Simulation summary

Calculations on CsInC$_2$O$_6$ (space group R$\bar{3}$c) with r2SCAN yield an energy of formation of -1.73 eV per atom.
Calculations on YBa$_2$AsO$_6$ (space group Fm$\bar{3}$m) with PBEsol yield an energy of formation of -2.70 eV per atom.